Hf2Sc5Zr5 (P-1, No. 2)
functional: DFT (r2SCAN)
energy above hull: 58 meV/atom
cohesive energy: 5.07 eV/atom
states at Fermi level: 1.14 per eV per atom
unenhanced Sommerfeld coefficient: 32.3 mJ/(mol K²)
density: 6.09 g/cm³
formation energy with spin-orbit coupling: 0.039 eV/atom

CoOsY (Imma, No. 74)
functional: DFT (r2SCAN)
energy above hull: 0.0 meV/atom
cohesive energy: 5.91 eV/atom
states at Fermi level: 0.46 per eV per atom
unenhanced Sommerfeld coefficient: 3.24 mJ/(mol K²)
density: 11.08 g/cm³
formation energy with spin-orbit coupling: -0.264 eV/atom

TiWCo6 (Cmmm)
functional: DFT (r2SCAN)
energy above hull: 90 meV/atom
cohesive energy: 5.14 eV/atom
states at Fermi level: 0.52 per eV per atom
unenhanced Sommerfeld coefficient: 9.76 mJ/(mol K²)
density: 10.68 g/cm³
formation energy with spin-orbit coupling: -0.009 eV/atom

AlNZr6 (R-3, No. 148)
functional: DFT (r2SCAN)
energy above hull: 96 meV/atom
cohesive energy: 5.90 eV/atom
states at Fermi level: 0.87 per eV per atom
unenhanced Sommerfeld coefficient: 16.32 mJ/(mol K²)
density: 6.10 g/cm³